Calculations on SrCaSn2Br8 (P2/m, no. 10) with r²SCAN+rVV10 shifted to the HSE06 gap yield an onset of direct absorption at 1 per μm of 3.71 eV, a computed onset above band gap of 0.46 eV, an onset of direct absorption at 10 per μm of 4.04 eV, a direct absorption at 589 nm of 0.00 per μm and an efficiency of an ideal solar cell 0.5 μm thick by direct absorption of 0.5 %.
Calculations on TcIBr3 (Cc, no. 9) with r²SCAN+rVV10 shifted to the HSE06 gap yield a computed onset above band gap of 0.04 eV, an onset of direct absorption at 10 per μm of 1.96 eV, a direct absorption at 589 nm of 15 per μm and an efficiency of an ideal solar cell 0.5 μm thick by direct absorption of 25.3 %.
Calculations on NiCuIn3 (Imma, no. 74) with r²SCAN yield a mean Bader basin volume (Ni) of 14.4 Å³, a mean Bader basin volume (Cu) of 15.2 Å³ and a mean Bader basin volume (In) of 20.7 Å³.
Calculations on F replacing Se (F_Se) in Cu2HfTe2Se (C2/m, no. 12) with r²SCAN with HSE06 band edges yield a transition level above valence band (+1/-1) of 0.69 eV and a transition level below conduction band (+1/-1) of 0.20 eV.